Simulation summary

r2SCAN predicts that Ga3LiP2Se2 (space group #42) has a unit cell volume of 695.0 Å³, a number of formula units Z of 4 and a volume per atom of 21.72 Å³. PBE predicts that EuAuSb (space group P63/mmc) has a conventional cell volume (Z = 2) of 162.8 Å³. HSE06 predicts that Au3Li3H4F2 (space group #8) has a unit cell volume (Z = 2) of 283.3 Å³. PBE predicts that AlInPAs (space group #156) has a unit cell volume of 99.43 Å³ and a number of formula units Z of 1. PBEsol gives AlIn2Sc3N6 (space group #12) a unit-cell volume (24 atoms) of 269.0 Å³ and a volume per atom of 11.21 Å³. PET-OMat-S (machine-learned potential) predicts that MoNb5 (space group #123) has a unit cell volume of 106.9 Å³, a number of atoms in the cell of 6 and a volume per atom of 17.82 Å³. PET-OMat-S (machine-learned potential) gives NiAs-type IrSn (space group P63/mmc) a volume of the conventional unit cell (Z = 2) of 79.64 Å³. r2SCAN gives InAgTe2 (space group #166) a unit cell volume (hexagonal axes, 12 atoms) of 326.6 Å³. PET-OMat-S (machine-learned potential) gives Ru6Ge2Si (space group #189) a volume of the unit cell (Z = 1) of 124.0 Å³ and a volume per atom of 13.77 Å³. PBEsol gives ordered Cd0.25Zn0.75Te (space group #38) a volume of the unit cell (16 atoms) of 471.9 Å³. r2SCAN+rVV10 predicts that Cu3PdP4O14 (space group #2) has a unit cell volume of 257.0 Å³ and a number of formula units Z of 1. r2SCAN+U gives SnMnMgLaO6 (space group #7) a unit cell volume (Z = 2) of 239.4 Å³.